Simulation summary

crystal  space group  method  (s11 + s12) at T = 0 K [1/TPa]  0 K compliance matrix element S13 [1/TPa]  0 K compliance matrix element S33 [1/TPa]
BaAgBi  P63/mmc  r²SCAN+rVV10  9.13  -3.93  24.2
TaW7  P4/mmm  DFT (r2SCAN)  1.73  -0.63  2.36
MoP  P-6m2  DFT (r2SCAN)  2.57  -0.76  2.43
3R-CaSi2  R-3m  DFT (r2SCAN)  5.91  -1.01  7.56
LaRu2Ge2  I4/mmm  DFT (r2SCAN)  3.89  -1.76  7.62
Cu2GaAlS4  I-4  DFT (r2SCAN)  9.94  -5.84  15.3
Sr3YRhO6  R-3c  DFT (r2SCAN)  4.51  -1.16  4.41
MgPd5P  P4/mmm  DFT (r2SCAN)  3.71  -1.71  5.87